{"compound": "PtGaSn", "space_group": "F-43m", "method": "r2SCAN+rVV10", "theoretical density [g cm⁻³]": 10.72, "signed distance to the hull of all other phases (positive above) [meV atom⁻¹]": -2, "cohesive energy of the solid [eV atom⁻¹]": 4.71, "DOS at the Fermi level [per eV per atom]": 0.30}
{"compound": "La2Pd3ZnSb4", "space_group": "P-4m2, #115", "method": "DFT-r2SCAN", "theoretical density [g cm⁻³]": 8.26}